Simulation summary

Compound	Space group	Method	Result	observed
Ta2Nb2BeB3	Pmm2	r2SCAN	density ρ 10.46 g/cc; decomposition energy (negative if stable) -15 meV atom⁻¹; crystal binding energy relative to isolated atoms 7.13 eV per atom; density of states at the Fermi level 0.22 per eV per atom	-
Rb2TlInH4	C2/m	r2SCAN	density ρ 4.27 g/cc; decomposition energy (negative if stable) 23 meV atom⁻¹; crystal binding energy relative to isolated atoms 2.08 eV per atom	-
LaIr3Ga2	Cmmm	r2SCAN	density ρ 13.33 g/cc; decomposition energy (negative if stable) 199 meV atom⁻¹; crystal binding energy relative to isolated atoms 5.71 eV per atom; density of states at the Fermi level 0.55 per eV per atom	-
Sc2RuZn5	Pn-3m	r2SCAN	density ρ 6.96 g/cc; crystal binding energy relative to isolated atoms 2.98 eV per atom; density of states at the Fermi level 0.50 per eV per atom	-
VMo2C2	C2/m	r2SCAN	density ρ 7.98 g/cc; decomposition energy (negative if stable) 30 meV atom⁻¹; crystal binding energy relative to isolated atoms 6.53 eV per atom; density of states at the Fermi level 0.48 per eV per atom	-
Cs2Al2Sn3O10	C2/m	r2SCAN	density ρ 6.11 g/cc; decomposition energy (negative if stable) 85 meV atom⁻¹; crystal binding energy relative to isolated atoms 4.96 eV per atom	-
RaAgCoF6	F-43m	r²SCAN+U	density ρ 6.47 g/cc	-
PmInTe2	R-3m	r2SCAN	density ρ 6.04 g/cc; decomposition energy (negative if stable) 20 meV atom⁻¹	-
ThMg2	P6/mmm	r2SCAN	density ρ 5.81 g/cc; decomposition energy (negative if stable) 21 meV atom⁻¹; crystal binding energy relative to isolated atoms 3.11 eV per atom; density of states at the Fermi level 0.74 per eV per atom	-
Pt4PbSb3	Imm2	r2SCAN	density ρ 13.23 g/cc; decomposition energy (negative if stable) 2 meV atom⁻¹; crystal binding energy relative to isolated atoms 4.56 eV per atom; density of states at the Fermi level 0.39 per eV per atom	-
La3NiBi4Te2	P4/nmm	r2SCAN	density ρ 8.54 g/cc; decomposition energy (negative if stable) 13 meV atom⁻¹; crystal binding energy relative to isolated atoms 4.11 eV per atom; density of states at the Fermi level 0.39 per eV per atom	-
Nb3P	I-4	r2SCAN	density ρ 7.80 g/cc; decomposition energy (negative if stable) 28 meV atom⁻¹; crystal binding energy relative to isolated atoms 6.37 eV per atom; density of states at the Fermi level 0.65 per eV per atom	Nb3P (P42/n): density = 7.875 g/cm³ (X-ray)